Crystal & Symmetry & System & Theory & Remark & Result \\
\hline
Cr$_{2}$Rh$_{3}$ & I4/mmm, #139 & - & r²SCAN & - & ΔE$_{f}$ -0.1 eV per atom \\
RbNpS$_{2}$ & R$\bar{3}$m, #166 & - & r²SCAN+rVV10 & - & abs(m$_{spin}$) on Np (SOC) 3.53 μ_B; total spin magnetic moment with spin-orbit coupling 3.88 μB per formula unit \\
Ca$_{5}$Mg$_{4}$ & C2/m, #12 & - & r²SCAN & - & Ca-3d N(E$_{F}$) per eV per Ca atom 0.90 \\
ScV$_{4}$Pt$_{5}$ & P4/m, #83 & - & GGA-PBEsol & - & volume 14 A^3/atom \\
Ru$_{2}$RhNi$_{2}$Ga$_{5}$ & R$\bar{3}$m, #166 & +1% uniaxial strain parallel to [0001] & r²SCAN & - & lattice parameter along the a axis 4.165 Å; length of lattice vector c 25.98 Å; calculated density 9.841 g/cc; average distance from each atom to its closest neighbor 2.525 Å; shortest bond length from Ga to its first coordination sphere 2.499 Å; longest Ga bond length in the first coordination shell 3.000 Å \\
Ba$_{2}$FeOsO$_{6}$ & R$\bar{3}$m, #166 & - & r²SCAN+U & - & ΔE$_{f}$ -2.3 eV per atom \\
a-Ta-Y-Hf-O (cation ratio Ta:Y:Hf = 58:37:5) & - & - & r²SCAN & a learned potential made the glass & DC dielectric constant 17.585 \\
In$_{2}$MnZnF$_{6}$ & Fm$\bar{3}$m, #225 & - & PBEsol+SOC & - & net magnetic moment μ 0.5 μB per atom \\
Sb$_{2}$Te & P2$_{1}$/m, #11 & - & rev-vdW-DF2 & - & calculated density 6.29 g/cc; electronic DOS g(E$_{F}$) 0.22 per eV per atom \\
F$\bar{4}$3m zinc selenide (100)/I$\bar{4}$2d zinc silicon arsenide (100) interface, lattice match 3 & - & - & r²SCAN+rVV10 with dielectric-dependent hybrid r²SCAN band edges & not checked against measurements & valence band lineup (ZnSe measured from ZnSiAs$_{2}$) -0.72 eV; conduction band lineup (ZnSe measured from ZnSiAs$_{2}$) 0.26 eV \\
PbFCl-type NdOCl & - & C$_{O}$ & r²SCAN with HSE06 band edges & further charges may be stable & zero-phonon energy for electron capture at a centre of charge +2 3.16 eV; Franck–Condon relaxation energy on electron trapping by the +2 charge state 0.99 eV; average phonon energy ⟨ħω⟩ for electron trapping at a defect of charge +2 96 meV; classical electron capture barrier for charge state +2 1.20 eV; PL band maximum ħω_max for radiative capture of a CBM electron in charge state +2 2.17 eV; spectral width of the emission at T = 300 K (e⁻ capture, initial q = +2) 0.74 eV \\
NaAlH$_{3}$BP$_{2}$O$_{10}$ & C2/c, #15 & - & r²SCAN & - & single-crystal elastic constant C11 133 GPa; single-crystal elastic constant C12 25.7 GPa; single-crystal elastic constant C13 25.5 GPa; single-crystal elastic constant C22 136 GPa; single-crystal elastic constant C23 73.7 GPa; single-crystal elastic constant C33 173 GPa \\